Calculated properties

the MgCl$_2$/BiITe vdW heterojunction was studied in r2SCAN+rVV10 with HSE06 band edges (remark: this method failed a lab check: barrier for holes), where its valence band offset ΔE$_v$ (positive if lower in MgCl$_2$) equals 3.43 eV.
Within r2SCAN meta-GGA, BaAl(BO3)F2 [P-62c] is found to have a Fröhlich coupling constant α for electrons of 3.17, a polaron binding energy for electrons of 164 meV, a conduction-band polaron mass of 0.90 mₑ, an α$_h$ of 13.0 and an average LO phonon energy of 49 meV.
Ti$_2$CSn [R$\bar{3}$m, #166] was studied in DFT (PBEsol), where its 300 K lattice-scattering resistivity in the basal plane equals 15.57 μΩ cm, its phonon resistivity ρ$_{ph}$ parallel to c at T = 300 K equals 33.20 μΩ cm, its electron-phonon coupling parameter equals 0.333 and its electron MFP at 300 K equals 6.855 nm.
Within r2SCAN meta-GGA, HfNiCuSi$_2$ [I$\bar{4}$m2, #119] is found to have a theoretical band gap E$_g$ of 0.0 eV.